Within HSE06, tetragonal YCuAl5 [P4/mmm, No. 123] is found to have a cell volume V (Z = 1) of 125.0 Å³.
Within r2SCAN+rVV10, rhombohedral LiScSn2O6 [R3, No. 146] is found to have a volume of the conventional unit cell (hexagonal axes) of 340.9 Å³, a number of atoms in the cell of 30 and a volume per atom of 11.36 Å³.
Within PET-OMAD-S (machine-learned potential), trigonal SnSiGe2 [P3m1, No. 156] is found to have a cell volume V of 98.70 Å³ and a number of formula units Z of 1.
monoclinic SiGe [Cm, No. 8] was studied in GFN1-xTB (tight binding), where its unit cell volume equals 462.3 Å³, its number of formula units Z equals 10 and its volume per atom equals 23.12 Å³.
monoclinic LiMn2S4 [P2/m, No. 10] was studied in r2SCAN, where its conventional cell volume equals 126.3 Å³, its number of formula units Z equals 1 and its volume per atom equals 18.04 Å³.
Within r2SCAN+U, wolframite-type MgWO4 [P2/c] is found to have a unit cell volume of 131.2 Å³ and a number of atoms in the cell of 12.
Li2SnGe [P4/mmm] was studied in r2SCAN, where its conventional cell volume equals 72.52 Å³ and its number of formula units Z equals 1.
Within r2SCAN+rVV10, triclinic BiNbSbSe6 [P-1, No. 2] is found to have a unit cell volume (36 atoms) of 1027 Å³.
Within r2SCAN+D3(BJ)-ATM, trigonal Ti2SnO6 [P-31m, No. 162] is found to have a cell volume of 96.25 Å³ and a number of formula units Z of 1.
Pd4AuSn [C2/m] was studied in SOGGA, where its unit cell volume (Z = 2) equals 186.1 Å³.
trigonal SnO2 [P3221, No. 154] was studied in PBE, where its unit cell volume (9 atoms) equals 161.7 Å³.
orthorhombic Al4PAs3 [Pmm2, No. 25] was studied in PBEsol+D3(BJ), where its cell volume equals 173.4 Å³, its number of formula units Z equals 1 and its volume per atom equals 21.68 Å³.
orthorhombic K2Ag2ZrTe4 [C222, No. 21] was studied in r2SCAN, where its conventional cell volume (Z = 2) equals 616.1 Å³ and its volume per atom equals 34.23 Å³.
hexagonal MgAgBi [P63mc, No. 186] was studied in HSE06, where its conventional cell volume equals 147.5 Å³, its number of atoms in the cell equals 6 and its volume per atom equals 24.59 Å³.
Within CHGNet 0.3.0 (machine-learned potential), NiAs-type CuSn [P63/mmc] is found to have a unit cell volume (Z = 2) of 77.66 Å³.
VCr7 [I4/mmm] was studied in r2SCAN+rVV10, where its unit cell volume (16 atoms) equals 183.0 Å³.
monoclinic Sr2GeAs2 [P21/c, No. 14] was studied in PET-OMAD-S (machine-learned potential), where its cell volume (20 atoms) equals 537.0 Å³.
Within PBE, cubic La4Rh3 [I-43d, No. 220] is found to have a cell volume (28 atoms) of 732.5 Å³.
Within MACE-MPA-0+D3(BJ) (machine-learned potential), monoclinic Sc3AlGeO8 [Cm, No. 8] is found to have a unit-cell volume (26 atoms) of 294.0 Å³ and a volume per atom of 11.31 Å³.
Within PBEsol, tetragonal LaAgCuGe2 [I-4m2, No. 119] is found to have a conventional cell volume (10 atoms) of 189.7 Å³.
Within r2SCAN, orthorhombic ScTiNi4Ga2 [Amm2, No. 38] is found to have a unit cell volume of 218.3 Å³ and a number of formula units Z of 2.
orthorhombic LiMgN was studied in PBE, where its unit cell volume (12 atoms) equals 127.1 Å³ and its volume per atom equals 10.59 Å³.
Within PBEsol, MnP-type NiGe is found to have a cell volume V (8 atoms) of 105.0 Å³.
Within PET-OMat-S (machine-learned potential), tetragonal Cs2RbGa9 [I-4m2, No. 119] is found to have a unit cell volume of 642.4 Å³ and a number of atoms in the cell of 24.
tetragonal Hf2Mo3Si4 [P41212, No. 92] was studied in r2SCAN, where its cell volume (Z = 4) equals 553.3 Å³ and its volume per atom equals 15.37 Å³.
tetragonal Sc2MnFeIr2Al2 [P-4m2, No. 115] was studied in PBEsol, where its unit cell volume (8 atoms) equals 115.1 Å³.
Within r2SCAN, BaGa4O7 [P63/m] is found to have a unit cell volume (Z = 2) of 306.5 Å³.
monoclinic GeSiO4 [P21, No. 4] was studied in PBEsol, where its cell volume equals 175.1 Å³ and its number of formula units Z equals 2.
Within SevenNet-0 (machine-learned potential), orthorhombic PbHfO3 [Pnma, No. 62] is found to have a conventional cell volume of 282.8 Å³, a number of formula units Z of 4 and a volume per atom of 14.14 Å³.
Within PBEsol, monoclinic Ag3SnP7 [P21/m, No. 11] is found to have a unit cell volume of 428.0 Å³ and a number of formula units Z of 2.
face-centered cubic Pb was studied in PET-OMat-S (machine-learned potential), where its unit cell volume equals 130.0 Å³, its number of atoms in the cell equals 4 and its volume per atom equals 32.50 Å³.
tetragonal Sn3Si [P-4m2, No. 115] was studied in SevenNet-0 (machine-learned potential), where its unit cell volume equals 126.9 Å³, its number of atoms in the cell equals 4 and its volume per atom equals 31.73 Å³.